Y2Cu3In5 in Ibam, orthorhombic by DFT (r2SCAN) => E_f -0.3 eV atom⁻¹
Nb12In3Sb in Pmmm by DFT (r2SCAN) => E_f -0.1 eV atom⁻¹
ordered Ba0.5Ca0.5Ir2 in F-43m, cubic by DFT (r2SCAN) => E_f -0.3 eV atom⁻¹
Nb3Au in Cmmm, orthorhombic by hybrid DFT (HSE06) (remark: doubtful: it includes the strain energy of another functional's geometry) => E_f -0.1 eV atom⁻¹
HfCoNiGa in F-43m, cubic by r2SCAN+rVV10 (remark: doubtful: it includes the strain energy of another functional's geometry) => E_f -0.5 eV atom⁻¹
NaVO2F2 in P21, monoclinic by r2SCAN+rVV10 => E_f -2.8 eV atom⁻¹
La4AsPBr4 in C2/m, monoclinic by PET-OMat-S (machine-learned potential) (remark: doubtful: it includes the strain energy of another functional's geometry) => E_f -1.9 eV atom⁻¹
A15 Nb3Pt in Pm-3n, cubic by DFT (r2SCAN) => E_f -0.5 eV atom⁻¹